Computed values

rock salt TiC (Fm-3m, no. 225); r2SCAN+DMFT at 600 K with a fixed double counting, paramagnetic; paramagnet's gap by DMFT 0.0 eV; mass enhancement by DMFT 1.04; electronic heat capacity coefficient γ by DMFT, per formula unit 0.6 mJ/(mol K²); largest instantaneous local moment along one axis by DMFT 1.47 μB; paramagnet's largest lasting local moment along one axis by DMFT 0.00 μB; vs expt.: Sommerfeld coefficient 0.51 mJ/(mol K²) (B1 (NaCl type))
CaAsI (P21/m, no. 11); r2SCAN+rVV10; energy above hull 13 meV/atom; cohesive energy 3.61 eV/atom; states at Fermi level 0.06 per eV per atom; unenhanced Sommerfeld coefficient 0.45 mJ/(mol K²); density 4.63 g/cm³; formation energy with spin-orbit coupling -1.356 eV/atom
Zr3MnFe8 (R3m, no. 160); r2SCAN meta-GGA; energy above hull 0.0 meV/atom; cohesive energy 4.98 eV/atom; states at Fermi level 0.40 per eV per atom; unenhanced Sommerfeld coefficient 11.4 mJ/(mol K²); density 7.48 g/cm³
L10 VPt; PBEsol+DMFT; electronic heat capacity coefficient γ 4.638 mJ/(mol K²)
LiTl3U2S6 (C2/m, no. 12); r2SCAN+rVV10; energy above hull 5 meV/atom; cohesive energy 4.54 eV/atom; states at Fermi level 0.18 per eV per atom; unenhanced Sommerfeld coefficient 5.0 mJ/(mol K²); density 6.99 g/cm³; formation energy with spin-orbit coupling -1.245 eV/atom
GdCoBC (Cc, no. 9); PBEsol+DMFT; electronic heat capacity coefficient γ 5.260 mJ/(mol K²)
Sr2Pd3InGe4 (P-4m2, no. 115); r2SCAN meta-GGA; energy above hull 34 meV/atom; cohesive energy 4.02 eV/atom; states at Fermi level 0.43 per eV per atom; unenhanced Sommerfeld coefficient 10.2 mJ/(mol K²); density 7.22 g/cm³
La6GeAs3Cl2 (C2/m); r2SCAN+rVV10; energy above hull 0.0 meV/atom; cohesive energy 5.28 eV/atom; states at Fermi level 0.43 per eV per atom; unenhanced Sommerfeld coefficient 12.1 mJ/(mol K²); density 5.84 g/cm³
HfZrC2 (R-3m, no. 166); r2SCAN meta-GGA; energy above hull 2 meV/atom; cohesive energy 7.86 eV/atom; states at Fermi level 0.12 per eV per atom; unenhanced Sommerfeld coefficient 1.16 mJ/(mol K²); density 9.54 g/cm³; formation energy with spin-orbit coupling -1.042 eV/atom
CsNiI3 (P63/mmc, no. 194); r2SCAN+U+rVV10; vibrational entropy (50 K) 63.0 J/(mol K); vibrational entropy (100 K) 130.5 J/(mol K); vibrational entropy (200 K) 211.0 J/(mol K); vibrational entropy (298 K) 259.5 J/(mol K); vibrational entropy (600 K) 346.0 J/(mol K); vibrational entropy (1000 K) 409.5 J/(mol K)
IrF3 (R-3c, no. 167); DFT (PBEsol); mean linear thermal expansion coefficient at 300 K 10.75 10⁻⁶/K; mean Grüneisen parameter at 300 K 0.745; heat capacity at constant pressure at 300 K 80.28 J/(mol K); entropy at 298.15 K 87.72 J/(mol K)
GeSSe (I212121, no. 24); DFT (PBEsol); lowest optical phonon at the zone centre (negative if imaginary) 48.05 cm⁻¹; mean electronic relative permittivity 7.074; mean linear thermal expansion coefficient at 300 K 13.22 10⁻⁶/K; mean Grüneisen parameter at 300 K 0.461; heat capacity at constant pressure at 300 K 68.82 J/(mol K); entropy at 298.15 K 103.41 J/(mol K)
Ba3RhAg (P21/m); r2SCAN meta-GGA; energy above hull 59 meV/atom; cohesive energy 3.07 eV/atom; states at Fermi level 0.61 per eV per atom; unenhanced Sommerfeld coefficient 7.20 mJ/(mol K²); density 5.54 g/cm³
Zr2CoBi (P21/m, no. 11); r2SCAN meta-GGA; energy above hull 74 meV/atom; cohesive energy 4.94 eV/atom; states at Fermi level 0.56 per eV per atom; unenhanced Sommerfeld coefficient 5.28 mJ/(mol K²); density 8.92 g/cm³; formation energy with spin-orbit coupling -0.317 eV/atom
Sr23BeHf4O32 (Cm, no. 8); a learned potential, harmonic, at constant volume, without any electrons' part, on a structure that the potential relaxed and DFT didn't; harmonic heat capacity at 298 K by a learned potential 1266 J/(mol K)
LaPd8P2 (C2/m, no. 12); r2SCAN meta-GGA; energy above hull 0.0 meV/atom; cohesive energy 4.65 eV/atom; states at Fermi level 0.38 per eV per atom; unenhanced Sommerfeld coefficient 9.8 mJ/(mol K²); density 9.77 g/cm³
Nb4CN (C2/m, no. 12); r2SCAN meta-GGA; energy above hull 53 meV/atom; cohesive energy 7.12 eV/atom; states at Fermi level 0.44 per eV per atom; unenhanced Sommerfeld coefficient 6.18 mJ/(mol K²); density 7.92 g/cm³
VCo5 (Cmmm, no. 65); PBEsol+DMFT; electronic heat capacity coefficient γ 41.802 mJ/(mol K²)
SrRh2Ga2 (Fddd, no. 70); r2SCAN meta-GGA; energy above hull 0.0 meV/atom; cohesive energy 4.44 eV/atom; states at Fermi level 0.017 per eV per atom; unenhanced Sommerfeld coefficient 0.20 mJ/(mol K²); density 7.06 g/cm³
WV2 (Fd-3m, no. 227); PBEsol+DMFT; electronic heat capacity coefficient γ 4.248 mJ/(mol K²)
Nb3MnFe2 (P4/mmm, no. 123); PBEsol+DMFT; electronic heat capacity coefficient γ 41.610 mJ/(mol K²)
YbNiSi2 (Cmcm, no. 63); r2SCAN meta-GGA; energy above hull 0.0 meV/atom; cohesive energy 4.77 eV/atom; states at Fermi level 0.59 per eV per atom; unenhanced Sommerfeld coefficient 5.60 mJ/(mol K²); density 7.48 g/cm³; formation energy with spin-orbit coupling -0.780 eV/atom
CaCuSb (P63/mmc, no. 194); r2SCAN meta-GGA; isochoric heat capacity (50 K) 28.8 J/(mol K); isochoric heat capacity (100 K) 54.9 J/(mol K); isochoric heat capacity (200 K) 68.7 J/(mol K); isochoric heat capacity (298 K) 72.0 J/(mol K); isochoric heat capacity (600 K) 74.1 J/(mol K); isochoric heat capacity (1000 K) 74.7 J/(mol K)
Mn2Ru (P63/mmc, no. 194); r2SCAN meta-GGA; energy above hull 222 meV/atom; cohesive energy 4.17 eV/atom; states at Fermi level 0.79 per eV per atom; unenhanced Sommerfeld coefficient 5.58 mJ/(mol K²); density 9.11 g/cm³